At the HSE06 level, Ca6SiN2Se (space group No. 44) shows a unit-cell volume of 433.4 Å³, a number of formula units Z of 2 and a volume per atom of 21.67 Å³. According to r²SCAN, D022 NbAl3 (space group I4/mmm) has a cell volume of 126.1 Å³ and a number of formula units Z of 2. According to HSE06+D3, BaHI (space group No. 129) has a unit cell volume (6 atoms) of 163.4 Å³ and a volume per atom of 27.23 Å³. According to r2SCAN+U, Y2MgNiO6 (space group R-3) has a unit cell volume (hexagonal axes) of 317.4 Å³, a number of formula units Z of 3 and a volume per atom of 10.58 Å³. At the r²SCAN level, NdPdZn (space group No. 189) shows a unit cell volume (Z = 3) of 187.6 Å³. At the r²SCAN level, AuCuGa2O4 (space group No. 187) shows a unit-cell volume (Z = 1) of 92.25 Å³. According to PBEsol, AgAlS2 (space group No. 156) has a cell volume V of 71.47 Å³, a number of formula units Z of 1 and a volume per atom of 17.87 Å³. According to MACE-MPA-0 (machine-learned potential), InGa2N2Sb (space group Imm2) has a unit cell volume of 209.1 Å³ and a number of atoms in the cell of 12. At the r²SCAN level, CaHf(BO3)2 (space group No. 148) shows a conventional cell volume (hexagonal axes, Z = 3) of 337.2 Å³ and a volume per atom of 11.24 Å³. According to r²SCAN, YNb3S6 (space group No. 8) has a volume of the unit cell (Z = 2) of 400.4 Å³. According to PBEsol, TaMo (space group No. 221) has a cell volume V (Z = 1) of 32.65 Å³. At the r²SCAN level, ZnNi2Ga (space group No. 123) shows a volume of the unit cell (4 atoms) of 47.01 Å³ and a volume per atom of 11.75 Å³. According to PBEsol, RhAl2Cu2 (space group P4/m) has a unit cell volume of 128.2 Å³ and a number of atoms in the cell of 10. According to r²SCAN, Mg2Ni3Al (space group No. 166) has a cell volume V (hexagonal axes, Z = 3) of 243.9 Å³ and a volume per atom of 13.55 Å³. At the r²SCAN level, Zr2InN (space group P63/mmc) shows a volume of the unit cell of 139.8 Å³ and a number of formula units Z of 2. According to r²SCAN, KAl2PS6 (space group No. 108) has a cell volume of 1102 Å³ and a number of formula units Z of 4.